r2SCAN with HSE06 band edges gives the point defect Cl$_\text{O}$ in HfGeO$_{4}$ (hafnium germanate) (No. 88) a transition level above valence band (+1/-1) of 4.75 eV and a transition level below conduction band (+1/-1) of 1.46 eV.
hybrid DFT (HSE06) gives interstitial O in fergusonite YNbO4 (C2/c) (remark: further charges may be stable) a transition level above valence band (+2/0) of 0.72 eV, a transition level below conduction band (+2/0) of 4.51 eV, a transition level above valence band (0/-2) of 2.80 eV and a transition level below conduction band (0/-2) of 2.44 eV.
hybrid DFT (HSE06) predicts that a Tb-on-Cu substitution in monoclinic CuNbO3 (C2/m) (site 4g at 0 0.15 0) (remark: further charges may be stable; 4f levels left out) has a transition level above valence band (+2/+1) of 1.59 eV and a transition level below conduction band (+2/+1) of 0.61 eV.
r2SCAN+rVV10 with HSE06 band edges predicts that the point defect P$_\text{S}$ in Ba$_{2}$TiS$_{4}$ (No. 62) (crystallographic site 4c, frac. coords. [0.19, 0.25, 0.4]) has a transition level above valence band (+3/+2) of 0.74 eV, a transition level below conduction band (+3/+2) of 2.21 eV, a transition level above valence band (+2/+1) of 1.02 eV, a transition level below conduction band (+2/+1) of 1.93 eV, a transition level above valence band (+1/-1) of 1.35 eV and a transition level below conduction band (+1/-1) of 1.60 eV.
hybrid DFT (HSE06) gives the point defect Al$_\text{Mg}$ in hexagonal magnesium boronitride (site 2b, x/a = 0, y/b = 0, z/c = 0.25) a transition level above valence band (+1/0) of 2.46 eV and a transition level below conduction band (+1/0) of 0.07 eV.
hybrid DFT (HSE06) gives the point defect N$_\text{i}$ in ScGa$_{3}$N$_{4}$ (No. 8) a transition level above valence band (+3/+2) of 0.07 eV, a transition level below conduction band (+3/+2) of 3.32 eV, a transition level above valence band (+2/+1) of 1.31 eV, a transition level below conduction band (+2/+1) of 2.08 eV, a transition level above valence band (+1/0) of 1.56 eV and a transition level below conduction band (+1/0) of 1.83 eV.
hybrid DFT (HSE06) predicts that O vacancy in Ba3SiO5 (I4/mcm) (site 4c at 0 0 0) (remark: further charges may be stable) has a transition level above valence band (+2/+1) of 2.54 eV, a transition level below conduction band (+2/+1) of 2.48 eV, a transition level above valence band (+1/0) of 3.91 eV and a transition level below conduction band (+1/0) of 1.10 eV.
r2SCAN with HSE06 band edges gives the point defect Gd$_\text{Sr}$ in strontium vanadate fluorapatite (Sr$_{5}$V$_{3}$O$_{12}$F) (site multiplicity 6, Wyckoff letter h, frac. coords 0.01 0.25 0.25) (remark: further charges may be stable; 4f levels left out) a transition level above valence band (+1/0) of 4.58 eV.
r2SCAN+rVV10 with HSE06 band edges predicts that the point defect Mg$_\text{Ga}$ in Ag$_{2}$GaAlTe$_{4}$ (No. 82) has a transition level above valence band (0/-1) of 0.05 eV and a transition level below conduction band (0/-1) of 1.59 eV.
r2SCAN with HSE06 band edges predicts that Bi on Ga's site in β-Ga2O3 (C2/m) (site 4i at 0.34 0 0.19) (remark: further charges may be stable) has a transition level above valence band (+2/+1) of 1.81 eV, a transition level below conduction band (+2/+1) of 2.37 eV, a transition level above valence band (+1/0) of 2.11 eV and a transition level below conduction band (+1/0) of 2.07 eV.
hybrid DFT (HSE06) gives Cu vacancy in Cu2BeSiSe4 (I-42m) a transition level above valence band (0/-1) of 0.08 eV and a transition level below conduction band (0/-1) of 1.62 eV.
r2SCAN with HSE06 band edges gives the point defect Ir$_\text{i}$ in AgIr(SO$_{4}$)$_{2}$ (No. 12) (remark: further charges may be stable) a transition level above valence band (+3/+2) of 0.07 eV, a transition level below conduction band (+3/+2) of 3.56 eV, a transition level above valence band (+2/0) of 0.23 eV, a transition level below conduction band (+2/0) of 3.40 eV, a transition level above valence band (0/-1) of 3.02 eV and a transition level below conduction band (0/-1) of 0.61 eV.
hybrid DFT (HSE06) predicts that the point defect Co$_\text{Sb}$ in Sb$_{2}$(SO$_{4}$)$_{3}$ (antimony trisulfate) (No. 14) (Wyck. 4e, frac. coords [0.35, 0.06, 0.78]) has a transition level above valence band (+1/0) of 0.70 eV, a transition level below conduction band (+1/0) of 4.88 eV, a transition level above valence band (0/-1) of 0.82 eV, a transition level below conduction band (0/-1) of 4.76 eV, a transition level above valence band (-1/-2) of 5.27 eV and a transition level below conduction band (-1/-2) of 0.31 eV.
r2SCAN+rVV10 with HSE06 band edges predicts that the point defect H$_\text{i}$ in Ag$_{2}$In$_{2}$TeSe$_{3}$ (No. 5) has a transition level above valence band (+1/0) of 0.92 eV and a transition level below conduction band (+1/0) of 0.01 eV.
r2SCAN+rVV10 with HSE06 band edges gives the point defect Mg$_\text{Al}$ in Cu$_{2}$Al$_{2}$Te$_{3}$S (No. 5) a transition level above valence band (0/-1) of 0.06 eV and a transition level below conduction band (0/-1) of 2.00 eV.
hybrid DFT (HSE06) gives the point defect Cl$_\text{O}$ in α-platinic oxide (No. 186) (2b site (1/3, 2/3, 0.39)) a transition level above valence band (+1/0) of 1.94 eV and a transition level below conduction band (+1/0) of 1.10 eV.